Task: estimate the DFT (r2SCAN) result for Ti3In (I4/mmm).
Answer: shear modulus 59 GPa

Task: estimate the r²SCAN + SOC result for Ce2Fe12Co5 (R-3m).
Answer: spin magnetisation 1.70 T

Q: What does r²SCAN+rVV10 with HSE06 band edges give for Au(100) on an InGaP2(001) [zincblende (100)] substrate, coincidence cell 4 (remark: this method failed a lab check: a barrier's change between two metals on one substrate)?
A: The n-SBH is 1.12 eV and the p-SBH is 0.659 eV.

Q: What does r²SCAN+rVV10 give for Zr6TaIn3C6Bi2 (P-3m1)?
A: The formation energy per atom is -0.72 eV per atom.